Calculations on Zn_Pt in Al₂NiPt in I-4m2 (1 out of 9) with DFT (r2SCAN) yield a substitution energy E_sub of 1.74 eV. With HSE06+BSE, we obtain for Be₃MgO₄ in Cm an Eb^exc of the direct-exciton ground state of 0.660 eV, an E_opt (first bright exciton) of 6.836 eV and a n_BSE(589 nm) of 1.777. With DFT (r2SCAN), we obtain for AgLa₂Pt₄Sn₃ in P-4m2 a resistivity × MFP, worst axis of 35.0 ×10⁻¹⁶ Ω m². With r2SCAN+rVV10, we obtain for SbTe₅Y₅ in C2/m a L* (CIELAB colour) of 57, a CIELAB a* (+ red, − green) of -1, a b* of -9 and a chroma C* of 9. With r2SCAN+U, we obtain for NpO₈P₂Rb₂ in P-3 a magnetic moment of 0.23 μB per atom. With r2SCAN shifted to the HSE06 gap, we obtain for AgBiMoO₅ in C2/c a calculated offset of the absorption onset above the band gap of 0.12 eV, a direct-transition absorption onset at α = 10 × 10⁴ cm⁻¹ of 3.33 eV, an α at 589 nm (direct transitions only) of 6.2 per μm and an ideal solar conversion efficiency of a 0.5 micron thick PV cell without phonon-assisted absorption of 26.5 %. Calculations on AgCo₂Ru in P3m1 (P = 6 GPa) with OFR2 yield a magnetic moment of 0.77 μB per atom. In the lab, BaO3Si (P212121) shows a density of 4.4 g/cm³ (given as specific gravity). With DFT (r2SCAN), we obtain for BaO₃Si in P2₁/c an energy above the ground-state hull of 25 meV/atom, an E_coh of 6.26 eV per atom and a D_calc of 4.59 g cm⁻³. Calculations on BaGe₆ in Cmcm with DFT (r2SCAN) yield a plasma frequency along the a axis of 7.3 eV, a plasma energy ħω_p in the b direction of 1.8 eV and a plasma energy along the c axis of 1.8 eV. With DFT (PBEsol), we obtain for SbAlPAs in Cc (remark: without LO-TO splitting) an ω_max(Γ) of 375 cm^-1. Calculations on AgCu (110) in P4/mmm (6.1 Å thick film) with hybrid DFT (HSE06) (remark: doubtful: it includes the strain energy of another functional's geometry) yield a surface energy γ of 1.01 J/m2. With DFT (r2SCAN), we obtain for CaFeAl4 in Pmma a D_calc of 3.17 g cm⁻³, an E_hull (compound itself excluded from the hull) of 49 meV/atom, an E_coh of 3.78 eV per atom and a density of states at the Fermi energy of 0.30 per eV per atom. Calculations on Pd12PtCu3 in P4/mmm with r2SCAN+SOC yield a spin part of the magnetisation of 0.11 T. With r2SCAN+rVV10, we obtain for Na2LiPaSe4 in P2/m a ΔE(VB1–VB2) of 0.17 eV. Calculations on CCr₂Zn in R-3m with vdW-DF yield a density of states within about 0.2 eV of the Fermi energy of 1.071 states/eV per atom and a ⟨vF⟩ of 2.235 10⁵ m/s. Calculations on Al₁₂La₄Pd in Im-3m with DFT (r2SCAN) yield a DOS at the Fermi level of 0.25 per eV per atom.